Within DFT (r2SCAN), Li₅ReN₄ (Pmmn, no. 59) (600 K) is found to have a κ_L of 3.9 W/m-K, a lattice thermal conductivity without isotope scattering of 3.9 W/m-K, a polycrystalline lattice thermal conductivity (100 nm grain size) of 3.1 W/m-K, a thermal diffusivity of the lattice of 1.1 mm²/s, a constant-volume heat capacity of 3.48 MJ/(m³ K) and a C_v-weighted anharmonic phonon linewidth as % of frequency of 4.9.
Within r2SCAN shifted to the HSE06 gap + SOC, BiTiNbO₆ (P-31c, no. 163) is found to have a static refractive index n(0) of 2.42, a high-frequency relative permittivity of 5.88, a 589 nm refractive index of 2.56, a Δn (long-wavelength limit) of 0.043, a double refraction for 589 nm light of 0.035 and a photon energy hν at the 1 per micron onset of direct absorption of 2.86 eV.
Na2VMoO6 (P1) was studied in r2SCAN+U, where its volume equals 11 Å^3/atom.
Within DFT (r2SCAN), CaNb(BO3)2 (R-3) is found to have an effective density of states in the valence band at 300 K of 8.3e+20 cm⁻³.
HfTiAg (P4/nmm, no. 129) was studied in DFT (PBEsol), where its DOS within ~0.2 eV of E_F equals 1.022 states/eV per atom and its ΔE relative to I4mm equals 80.34 meV per atom.
Within DFT (r2SCAN), TlAlF₄ (C2/c, no. 15) is found to have a √⟨u_a²⟩ of F at 298 K of 0.121 Å, an rms displacement of F along the b axis at 298 K of 0.113 Å and an rms thermal displacement of F atoms parallel to c at 298 K of 0.118 Å.
Ta₂Mo₅Co (Pmmm, no. 47) was studied in HISS, where its volume equals 16 Å^3/atom.
Within r2SCAN+rVV10, CI₂Se₄ (Pna2₁, no. 33) (at 4 GPa) is found to have a volume of 25 Å^3/atom.